Calculated properties

We ran LDA on Ni3SiTe5 (P31m) and found that its cell volume V is 185.3 Å³ and its number of atoms in the cell is 9.

We ran GGA-PBEsol on KBaBO3 (C2/m) and found that its unit cell volume (Z = 4) is 362.6 Å³.

We ran r²SCAN on MgAg6Ga (P4/mmm) and found that its unit cell volume (8 atoms) is 137.3 Å³.

We ran r2SCAN+U on Li4Ni3Sn5O16 (P1) and found that its unit cell volume is 305.5 Å³ and its number of formula units Z is 1.

We ran GGA-PBEsol on Ni2GeS4 (I-42m) and found that its volume of the unit cell (14 atoms) is 247.7 Å³.

When VB2 (Cmmm) is calculated with MACE-MPA-0 (machine-learned potential), the cell volume V (Z = 2) is 46.96 Å³.

When PbSi3CGe3 (Pmm2) is calculated with GFN1-xTB (tight binding), the volume of the unit cell (Z = 1) is 171.1 Å³ and the volume per atom is 21.39 Å³.

When Lu2Hf5Zr2C (P-3m1) is calculated with r²SCAN, the volume of the conventional unit cell (Z = 1) is 218.7 Å³.

When LaAuSe2 (Pa-3) is calculated with r2SCAN+rVV10, the cell volume is 417.3 Å³ and the number of atoms in the cell is 16.

When WTaS2Te2 (P3m1) is calculated with PBE+D3(BJ), the unit-cell volume is 127.7 Å³ and the number of atoms in the cell is 6.

When HfNI (P4/nmm) is calculated with r2SCAN+D4, the unit cell volume is 132.5 Å³, the number of formula units Z is 2 and the volume per atom is 22.08 Å³.

We ran GGA-PBEsol on RhSiP (F-43m) and found that its unit-cell volume (Z = 4) is 179.3 Å³ and its volume per atom is 14.94 Å³.

We ran rVV10 on ordered Hf0.5Zr0.5SnS4 (C2/m) and found that its cell volume (24 atoms) is 562.3 Å³.

When ordered Ta0.75Nb0.25Al (Pm) is calculated with r²SCAN, the unit cell volume is 133.0 Å³ and the number of atoms in the cell is 8.

We ran r²SCAN on LiNbPd6 (P4/mmm) and found that its cell volume V (Z = 1) is 119.0 Å³.

We ran r²SCAN on Ti2MnCo3 (R-3m) and found that its unit-cell volume (hexagonal axes, 18 atoms) is 231.8 Å³.

When Ta2MoAsP2 (Amm2) is calculated with PET-MAD-S 1.6 (machine-learned potential), the unit cell volume is 190.4 Å³, the number of atoms in the cell is 12 and the volume per atom is 15.87 Å³.

We ran HSE on fluorite-type CuAl2 and found that its unit-cell volume (12 atoms) is 191.2 Å³ and its volume per atom is 15.93 Å³.

We ran MACE-MPA-0 (machine-learned potential) on NbWCN (Pm) and found that its conventional cell volume (Z = 2) is 85.33 Å³.

We ran r2SCAN+rVV10 on C15H11N3O6 (P-1) and found that its unit-cell volume is 686.7 Å³ and its number of formula units Z is 2.

We ran GGA-PBEsol on Mn4CoNi15 (P4/mmm) and found that its volume of the conventional unit cell is 214.3 Å³, its number of formula units Z is 1 and its volume per atom is 10.72 Å³.

We ran GGA-PBE on Sr2LaTaO6 (P4/mmm) and found that its cell volume is 164.7 Å³, its number of formula units Z is 1 and its volume per atom is 16.47 Å³.

When InSb3SeTe5 (Cm) is calculated with PBE+D3(BJ), the unit cell volume is 602.7 Å³, the number of atoms in the cell is 20 and the volume per atom is 30.14 Å³.

When Te (Pm-3m) is calculated with SevenNet-l3i5 (machine-learned potential), the unit cell volume (1 atom) is 32.67 Å³.

We ran PET-MAD-S 1.6 (machine-learned potential) on Pt2Al (I4/mmm) and found that its conventional cell volume (Z = 2) is 87.82 Å³.

When cubic K3Sb is calculated with GGA-PBEsol, the volume of the unit cell is 592.2 Å³, the number of atoms in the cell is 16 and the volume per atom is 37.01 Å³.

We ran GGA-PBEsol on FePtCo6 (P4/mmm) and found that its cell volume V is 89.32 Å³ and its number of formula units Z is 1.

When LaNi2P2 (I4/mmm) is calculated with r²SCAN, the unit-cell volume is 154.5 Å³ and the number of atoms in the cell is 10.

When Pt2Si (I4/mmm) is calculated with HSE12, the unit-cell volume (Z = 2) is 91.58 Å³ and the volume per atom is 15.26 Å³.

When Ba4CuInBi4 (Pna2_1) is calculated with r²SCAN, the cell volume (Z = 4) is 1588 Å³ and the volume per atom is 39.71 Å³.

We ran rigid-ion Morse (force field) on Ti3SnO8 (P-43m) and found that its cell volume is 124.4 Å³ and its number of atoms in the cell is 12.

We ran r²SCAN on V4Mo3 (R-3m) and found that its unit cell volume (hexagonal axes) is 297.5 Å³, its number of atoms in the cell is 21 and its volume per atom is 14.16 Å³.